First-principles data

Task: estimate the DFT (r2SCAN) result for tetragonal YCoBC (space group P4/nmm, tetragonal).
Answer: real relative permittivity (n² − k²) at 633 nm -2.4 and optical dielectric constant (imaginary part, 633 nm) 15

Q: What does DFT (r2SCAN) give for orthorhombic ZrMo (space group Imma, orthorhombic)?
A: The real relative permittivity (n² − k²) at 633 nm is 4.2 and the optical dielectric constant (imaginary part, 633 nm) is 26.

Q: What does DFT (r2SCAN) give for Hf6RuSn2 (space group P-62m)?
A: The real relative permittivity (n² − k²) at 633 nm is 3.1 and the optical dielectric constant (imaginary part, 633 nm) is 19.

Q: What does DFT (r2SCAN) give for monoclinic Ni4CuSb (space group C2/m, monoclinic)?
A: The real relative permittivity (n² − k²) at 633 nm is -5.0 and the optical dielectric constant (imaginary part, 633 nm) is 14.

Task: estimate the DFT (r2SCAN) result for tetragonal Sc2Al (space group I4/mmm, tetragonal).
Answer: real relative permittivity (n² − k²) at 633 nm -8.0 and optical dielectric constant (imaginary part, 633 nm) 15

Q: What does DFT (r2SCAN) give for La3Mg7Rh4 (space group C2/m)?
A: The real relative permittivity (n² − k²) at 633 nm is -4.7 and the optical dielectric constant (imaginary part, 633 nm) is 19.

Task: estimate the DFT (r2SCAN) result for orthorhombic La2Cu2Ga3 (space group Cmcm, orthorhombic).
Answer: real relative permittivity (n² − k²) at 633 nm -0.71 and optical dielectric constant (imaginary part, 633 nm) 19

Task: estimate the DFT (r2SCAN) result for V2WFe (space group P4/mmm).
Answer: real relative permittivity (n² − k²) at 633 nm 1.2 and optical dielectric constant (imaginary part, 633 nm) 33

Task: estimate the DFT (r2SCAN) result for orthorhombic Sr2Ga3Al (space group Fmmm, orthorhombic).
Answer: real relative permittivity (n² − k²) at 633 nm -3.1 and optical dielectric constant (imaginary part, 633 nm) 13

Q: What does DFT (r2SCAN) give for hexagonal Zr4GeC3 (space group P63/mmc, hexagonal)?
A: The real relative permittivity (n² − k²) at 633 nm is 2.0 and the optical dielectric constant (imaginary part, 633 nm) is 19.

Q: What does DFT (r2SCAN) give for TaNb2Zn (space group P4/mmm)?
A: The real relative permittivity (n² − k²) at 633 nm is -3.0 and the optical dielectric constant (imaginary part, 633 nm) is 24.

Task: estimate the DFT (r2SCAN) result for tetragonal NbPt5Zn (space group P4/mmm, tetragonal).
Answer: real relative permittivity (n² − k²) at 633 nm 22 and optical dielectric constant (imaginary part, 633 nm) 34